First-principles data

With DFT-HSE06, we obtain for a phosphorus atom occupying a silicon lattice site in tetragonal ordered Ge₀.₅Si₀.₅S₂ (I4̄) a transition level above valence band (+1/-1) of 2.67 eV and a transition level below conduction band (+1/-1) of 0.91 eV.
With DFT-HSE06, we obtain for a gallium-site vacancy in orthorhombic Bi₃GaS₆ (Cmc2₁) (remark: further charges may be stable) a transition level above valence band (+3/+1) of 1.08 eV, a transition level below conduction band (+3/+1) of 1.06 eV, a transition level above valence band (+1/-1) of 1.18 eV, a transition level below conduction band (+1/-1) of 0.96 eV, a transition level above valence band (-1/-3) of 1.37 eV and a transition level below conduction band (-1/-3) of 0.77 eV.
Calculations on a fluorine atom occupying an oxygen lattice site in monoclinic Se₂O₅ (diselenium pentoxide) (P2₁/c) (4e site (0.21, 0.61, 0.88)) with DFT-HSE06 yield a transition level above valence band (+1/-1) of 2.04 eV and a transition level below conduction band (+1/-1) of 2.63 eV.
Calculations on Li on Hg's site in Ag2HgGeTe2S2 (C2) with DFT-HSE06 yield a transition level above valence band (0/-1) of 0.04 eV and a transition level below conduction band (0/-1) of 0.82 eV.
Calculations on a carbon atom occupying a gallium lattice site paired with a phosphorus atom occupying a nitrogen lattice site in α-gallium(III) nitride with DFT-r2SCAN (remark: C_Ga–P_N(+5) may not be converged; C_Ga–P_N(+1) can rearrange into a lower defect; C_Ga–P_N can rearrange into a lower defect) yield a transition level above valence band (+5/+1) of -0.21 eV.
With r²SCAN with HSE06 band edges, we obtain for F on O's site in Ti3W(PO4)6 (R3) (site 9b at 0.02 0.82 0.05) (remark: further charges may be stable) a transition level above valence band (+1/0) of 2.83 eV and a transition level below conduction band (+1/0) of 1.10 eV.
With r²SCAN with HSE06 band edges, we obtain for interstitial oxygen in T-yttrium tantalate a transition level above valence band (+2/+1) of 0.80 eV, a transition level below conduction band (+2/+1) of 5.26 eV, a transition level above valence band (+1/0) of 0.94 eV, a transition level below conduction band (+1/0) of 5.11 eV, a transition level above valence band (0/-2) of 2.42 eV and a transition level below conduction band (0/-2) of 3.63 eV.
Calculations on a chlorine atom occupying an oxygen lattice site in thortveitite-type yttrium pyrosilicate (Wyck. 2c, x/a = 0, y/b = 0, z/c = 0.5) with r²SCAN with HSE06 band edges (remark: further charges may be stable) yield a transition level above valence band (+1/-1) of 5.82 eV and a transition level below conduction band (+1/-1) of 0.78 eV.
With DFT-HSE06, we obtain for F on O's site in ZrTiO4 (P2/c) (site 4g at 0.24 0.08 0.59) (remark: further charges may be stable) a transition level above valence band (+1/0) of 3.84 eV and a transition level below conduction band (+1/0) of 0.90 eV.
Calculations on Sn on In's site in Mg2InSbN4 (Pmn21) with DD-RSH-CAM yield a transition level above valence band (+1/0) of 2.67 eV and a transition level below conduction band (+1/0) of 0.03 eV.
Calculations on a boron atom occupying a magnesium lattice site paired with a titanium atom occupying a magnesium lattice site in rock salt magnesia with PBE0 (remark: B_Mg–Ti_Mg can rearrange into a lower defect) yield a transition level above valence band (+3/+2) of 3.41 eV, a transition level above valence band (+2/+1) of 5.27 eV, a transition level above valence band (+1/0) of 6.10 eV and a transition level above valence band (0/-1) of 6.17 eV.
With r²SCAN with HSE06 band edges, we obtain for a tellurium-site vacancy in monoclinic Na₂Te₂O₅ (sodium ditellurite) (C2/c) (8f site at (0.06, 0.5, 0.18)) a transition level above valence band (-3/-4) of 3.42 eV and a transition level below conduction band (-3/-4) of 0.67 eV.
With DFT-HSE06, we obtain for O vacancy in Sr2Sc2(B2O5)(BO3)2 (P-1) (site 2i at 0.04 0.24 0.56) a transition level above valence band (+2/0) of 3.89 eV, a transition level below conduction band (+2/0) of 2.57 eV, a transition level above valence band (0/-1) of 5.49 eV, a transition level below conduction band (0/-1) of 0.97 eV, a transition level above valence band (-1/-2) of 5.71 eV and a transition level below conduction band (-1/-2) of 0.75 eV.
With DD-RSH-CAM, we obtain for hydrogen at an interstitial site in orthorhombic CsAsSe₂ (Pbca) a transition level above valence band (+1/-1) of 1.33 eV and a transition level below conduction band (+1/-1) of 1.18 eV.
With DFT-HSE06, we obtain for a germanium atom occupying a phosphorus lattice site in orthorhombic ZnSnP₁₄ (Pnma) (Wyckoff position 8d at (0.02, 0.58, 0.85)) a transition level above valence band (+1/0) of 0.18 eV, a transition level below conduction band (+1/0) of 1.71 eV, a transition level above valence band (0/-1) of 0.51 eV and a transition level below conduction band (0/-1) of 1.37 eV.
Calculations on a cerium atom occupying a barium lattice site in orthorhombic BaSiN₂ (Cmce) with DFT-HSE06 yield a transition level above valence band (+1/0) of 3.09 eV, a transition level below conduction band (+1/0) of 1.03 eV, a transition level above valence band (0/-1) of 3.54 eV and a transition level below conduction band (0/-1) of 0.58 eV.
Calculations on a nitrogen atom occupying an arsenic lattice site paired with hydrogen at an interstitial site in ZB gallium(III) arsenide with DFT-r2SCAN (remark: the host may rearrange around N_As–H_i(-1)) yield a transition level above valence band (0/-1) of 0.90 eV.
With DFT-HSE06, we obtain for antisite tellurium on the zinc sublattice in garnet-type Ca₃Zn₃Te₂O₁₂ (remark: further charges may be stable) a transition level above valence band (+4/+2) of 0.84 eV, a transition level below conduction band (+4/+2) of 3.39 eV, a transition level above valence band (+2/+1) of 2.99 eV, a transition level below conduction band (+2/+1) of 1.24 eV, a transition level above valence band (+1/0) of 3.42 eV and a transition level below conduction band (+1/0) of 0.81 eV.
With r²SCAN with HSE06 band edges, we obtain for a promethium atom occupying a copper lattice site in tetragonal Cu₂ZnSnS₄ (copper zinc tin sulfide) (I4̄) (Wyck. 2c, x/a = 0, y/b = 0.5, z/c = 0.25) (remark: further charges may be stable; 4f levels left out) a transition level above valence band (+2/0) of 0.98 eV and a transition level below conduction band (+2/0) of 0.33 eV.
Calculations on a boron atom occupying a tin lattice site in orthorhombic Ba₂Sn (Pnma) with DFT-HSE06 yield a transition level above valence band (+2/+1) of 0.04 eV and a transition level below conduction band (+2/+1) of 0.32 eV.
Calculations on Cu on La's site in La3CuSiSe7 (P63) with r²SCAN+rVV10 with HSE06 band edges yield a transition level above valence band (-1/-2) of 0.81 eV and a transition level below conduction band (-1/-2) of 1.47 eV.
With DFT-HSE06, we obtain for Sn on In's site in Ag2InAlSe4 (I-4) a transition level above valence band (+1/0) of 1.44 eV and a transition level below conduction band (+1/0) of 0.17 eV.
With r²SCAN with HSE06 band edges, we obtain for N on Se's site in Hf2N2Se (P63/mmc) a transition level above valence band (0/-1) of 0.01 eV and a transition level below conduction band (0/-1) of 1.46 eV.
With DFT-r2SCAN, we obtain for boron at an interstitial site in Ta₂₈.₅₇O₇₁.₄₃ glass (averaged over sites) (remark: the same calculation in HSE06 failed its lab check; a learned potential made the glass) a transition level above valence band (+3/+2) of 3.38 eV, a transition level above valence band (+2/+1) of 3.41 eV and a transition level above valence band (+3/+1) of 3.40 eV.